Computed values

DFT-r2SCAN run on Ra3In2O5Br2 (I4/mmm, #139) finished: unit cell volume (Z = 2) = 503.5 Å³
rev-vdW-DF2 run on Ge2BiSb3Te8 (Pm) finished: unit cell volume = 442.3 Å³, number of formula units Z = 1
DFT-r2SCAN run on W6Mn7 (R-3m) finished: cell volume V (hexagonal axes, 39 atoms) = 535.1 Å³
DFT-r2SCAN run on Dy6Zn23 (Fm-3m, #225) finished: cell volume V = 1967 Å³, number of atoms in the cell = 116
DFT-r2SCAN run on LiLa2TcO6 (P2_1/c, #14) finished: cell volume (20 atoms) = 247.8 Å³
PET-MAD-S 1.6 (machine-learned potential) run on TiTa (Cmmm, #65) (remark: doubtful: it relaxed to a cell whose proportions differ from the given one's by over 8%) finished: unit cell volume (Z = 2) = 70.56 Å³
SG4 run on Hf7Ir (I4/mmm, #139) finished: unit-cell volume = 320.6 Å³, number of atoms in the cell = 16
r²SCAN+rVV10 run on TiCu2Al4 (R3m, #160) finished: unit cell volume (hexagonal axes) = 308.5 Å³, number of atoms in the cell = 21
r²SCAN+rVV10 run on Na2CdUSe4 (P2/m, #10) finished: unit-cell volume = 199.1 Å³, number of atoms in the cell = 8, volume per atom = 24.89 Å³
r²SCAN+D3(BJ) run on HfSeTe (P2/m, #10) finished: conventional cell volume = 168.6 Å³, number of formula units Z = 2
DFT-r2SCAN run on Ba2HfBiO6 (P-1, #2) finished: unit cell volume = 155.7 Å³, number of formula units Z = 1
DFT-PBEsol run on SrAgNiAs2 (I-4m2, #119) finished: unit cell volume = 191.4 Å³, number of atoms in the cell = 10, volume per atom = 19.14 Å³
DFT-PBEsol run on CaPdO2 (P4/mmm, #123) finished: cell volume V = 50.06 Å³, number of formula units Z = 1
PBE+D3 run on Hg7S5Se2 (I-4m2, #119) finished: cell volume V = 765.8 Å³, number of atoms in the cell = 28
r²SCAN+U run on SrTiO2 (Pmma) finished: conventional cell volume = 121.8 Å³, number of atoms in the cell = 8
DFT (LDA) run on GeSi7 (Amm2, #38) finished: cell volume = 317.0 Å³, number of formula units Z = 2
DFT-r2SCAN run on D022 titanium trialuminide finished: cell volume V (8 atoms) = 125.2 Å³, volume per atom = 15.65 Å³
DFT-r2SCAN run on Ga9Al7O24 (Pm) finished: unit cell volume = 396.8 Å³, number of formula units Z = 1
rev-vdW-DF2 run on ordered MgSe0.75S0.25 (Pm-3m, #221) finished: conventional cell volume (8 atoms) = 157.7 Å³
DFT-r2SCAN run on L10 FeNi (P4/mmm, #123) finished: unit cell volume = 22.26 Å³, number of formula units Z = 1
DFT-r2SCAN run on ordered CdS0.8Te0.2 (I-4, #82) finished: cell volume (20 atoms) = 543.3 Å³
B3LYP run on cubic Laves phase cerium dialuminide finished: unit cell volume (Z = 8) = 545.0 Å³
PET-OMat-S (machine-learned potential) run on ordered Cs0.5Rb0.5CdP (P-3m1, #164) finished: unit-cell volume = 194.7 Å³, number of atoms in the cell = 6, volume per atom = 32.46 Å³
DFT-PBEsol run on ordered Hf0.25Zr0.5Ti0.25S2 (C222, #21) finished: conventional cell volume (24 atoms) = 525.3 Å³